Computed values

With HSE06, we obtain for MoPt₃ (space group Pmmm) an E_f of -0.30 eV atom⁻¹.